## RbKTiCl6 (P312)
r2SCAN+SOC results
valence spin splitting: 21 meV
conduction spin splitting: 0.00 meV

## Li2BaAsP (I4mm)
r2SCAN+SOC results
valence spin splitting: 0.00 meV
conduction spin splitting: 0.00 meV

## K9Y3Si12O32F2 (P-1)
r2SCAN+SOC results
valence spin splitting: 0.00 meV
valence spin splitting coefficient α: 0.00 eV Å
conduction spin splitting: 0.00 meV
conduction spin splitting coefficient α: 0.00 eV Å

## Bi2ScInO6 (R3)
r2SCAN+SOC results
valence spin splitting: 0.00 meV
conduction spin splitting: 240 meV
conduction spin splitting coefficient α: 0.95 eV Å

## NH3BH3 (borazane) (Cmc2_1)
r2SCAN+SOC results
valence spin splitting: 0.00 meV
conduction spin splitting: 0.00 meV

## C3H9BF3P (P2_1/m)
r2SCAN+SOC results
valence spin splitting: 0.00 meV
valence spin splitting coefficient α: 0.00 eV Å
conduction spin splitting: 0.00 meV
conduction spin splitting coefficient α: 0.00 eV Å

## CsMgAuS2 (Cmme)
r2SCAN+SOC results
valence spin splitting: 0.00 meV
valence spin splitting coefficient α: 0.00 eV Å
conduction spin splitting: 0.00 meV
conduction spin splitting coefficient α: 0.00 eV Å

## MgO (P63mc)
r2SCAN+SOC results
valence spin splitting: 0.00 meV
conduction spin splitting: 0.00 meV